DFT results

Q: What does r2SCAN give for orthorhombic BaSiO<sub>3</sub> (temp. 300 K)?
A: The median speed (heat carriers) is 2.3 km/s.

Q: What does r2SCAN+U give for α-MnO<sub>2</sub>H (temp. 300 K)?
A: The median speed (heat carriers along the best direction) is 4.1 km/s and the median lifetime (heat carriers along the best direction) is 9.1 ps.

Q: What does r2SCAN+rVV10 give for orthorhombic Ga<sub>2</sub>Se<sub>3</sub> (temp. 600 K)?
A: The median speed (heat carriers along the best direction) is 1.6 km/s and the median lifetime (heat carriers along the best direction) is 8.0 ps.

Task: estimate the r2SCAN result for SrMnRhO6 (P312) (at 600 K).
Answer: median speed (heat carriers along the best direction) 2.2 km/s and median lifetime (heat carriers along the best direction) 2.7 ps

Q: What does r2SCAN+rVV10 give for K2MgSn2S6 (C2/m) (at 600 K)?
A: The median speed (heat carriers along the best direction) is 2.2 km/s and the median lifetime (heat carriers along the best direction) is 3.1 ps.

Q: What does r2SCAN give for Pr2TiO5 (Pnma) (at 300 K)?
A: The median speed (heat carriers along the best direction) is 2.6 km/s and the median lifetime (heat carriers along the best direction) is 9.7 ps.

Q: What does r2SCAN+rVV10 give for DyO<sub>2</sub>H<sub>2</sub>Cl (P2<sub>1</sub>/m, monoclinic) (temp. 300 K)?
A: The median speed (heat carriers) is 2.4 km/s and the median lifetime (heat carriers) is 9.3 ps.

Task: estimate the r2SCAN result for PtPdBaO<sub>6</sub> (P312, trigonal) (temp. 300 K).
Answer: median speed (heat carriers along the worst direction) 1.5 km/s and median lifetime (heat carriers along the worst direction) 16 ps

Q: What does r2SCAN give for SrGe<sub>2</sub>O<sub>5</sub> (Cmce, orthorhombic) (temp. 300 K)?
A: The median speed (heat carriers along the best direction) is 2.5 km/s and the median lifetime (heat carriers along the best direction) is 1.8 ps.

Task: estimate the r2SCAN+rVV10 result for AuSO4 (P-1) (at 300 K).
Answer: median speed (heat carriers) 1.8 km/s

Q: What does r2SCAN+rVV10 give for SnInTe (R-3m, rhombohedral) (temp. 600 K)?
A: The median speed (heat carriers along the best direction) is 1.2 km/s and the median lifetime (heat carriers along the best direction) is 20 ps.

Q: What does r2SCAN give for Mg<sub>4</sub>NF<sub>5</sub> (C2/m, monoclinic) (temp. 300 K)?
A: The median speed (heat carriers along the worst direction) is 1.9 km/s and the median lifetime (heat carriers along the worst direction) is 1.2 ps.